Calculated properties

| Compound | Symmetry | Functional | Result |
|---|---|---|---|
| Ni3Sn4 | C2/m | r2SCAN | volume of the unit cell (Z = 2) 248.4 Å³ |
| Mg3 Se4 Te2 Zn3 | P3m1 | PBEsol | cell volume V (Z = 1) 315.1 Å³; volume per atom 26.26 Å³ |
| Cd1 Hf1 O4 Zn1 | Amm2 | r2SCAN | volume of the unit cell (14 atoms) 180.1 Å³ |
| tungsten hemiboride | I4/mcm | HSE06 | cell volume V 146.3 Å³; number of atoms in the cell 12; volume per atom 12.19 Å³ |
| Nb1 P8 Ta6 V1 | Cmm2 | r2SCAN | volume of the unit cell 496.0 Å³; number of formula units Z 2 |
| C18H26N2O20Yb2 | P-1 | r²SCAN+rVV10 | unit cell volume 650.8 Å³; number of formula units Z 1 |
| Al2 O6 Zn3 | R3m | PBEsol | cell volume (hexagonal axes, Z = 3) 345.5 Å³ |
| Au1 Si1 | Pnma | r²SCAN+rVV10 | conventional cell volume 148.2 Å³; number of formula units Z 4; volume per atom 18.53 Å³ |
| Bi1 Ge2 Sb1 Te5 | Cm | PET-MAD-S 1.6 (machine-learned potential) | unit cell volume (Z = 2) 588.9 Å³ |
| As1 In2 P1 | P-4m2 | RPBE+D3+SOC | unit cell volume (4 atoms) 110.9 Å³ |
| Ca5Si2Sb | I4/mcm | r2SCAN | unit cell volume 890.6 Å³; number of formula units Z 4; volume per atom 27.83 Å³ |
| Al1 Mn1 O6 Os1 | P-421m | r2SCAN | unit-cell volume 174.2 Å³; number of atoms in the cell 18 |